Simulation summary

At the r2SCAN+rVV10 level, La8Bi3AsTe4 [#166] shows a band centre from the Fermi level (filled shells, Te 5s) of -12.08 eV, an electrons per atom (filled shells, Te 5p) of 4.4 and a band centre from the Fermi level (filled shells, Te 5p) of -3.85 eV. According to r2SCAN, Y4As3S [#139] has a band centre from the Fermi level (filled shells, S 3p) of -4.96 eV. At the r2SCAN level, Hf2Nb4C3S3 [C2/c] shows a band centre from the Fermi level (filled shells, S 3p) of -5.58 eV. At the r2SCAN level, Y3GeSe2 [#71] shows a band centre from the Fermi level (filled shells, Se 4p) of -4.83 eV. At the r2SCAN level, U2SeS [#166] shows a band centre from the Fermi level (filled shells, S 3p) of -5.09 eV. At the r2SCAN level, La4Ga2C [#139] shows a band centre from the Fermi level (filled shells, Ga 4p) of -1.07 eV, an electrons per atom (filled shells, C 2p) of 3.1 and a band centre from the Fermi level (filled shells, C 2p) of -1.66 eV. At the r2SCAN+rVV10 level, Y4SnSb3 [#221] shows a band centre from the Fermi level (filled shells, Sb 5s) of -8.81 eV, an electrons per atom (filled shells, Sb 5p) of 3.9 and a band centre from the Fermi level (filled shells, Sb 5p) of -1.94 eV. At the r2SCAN+rVV10 level, La5As4Se [#12] shows a band centre from the Fermi level (filled shells, As 4p) of -2.30 eV, an electrons per atom (filled shells, Se 4p) of 4.5 and a band centre from the Fermi level (filled shells, Se 4p) of -3.99 eV.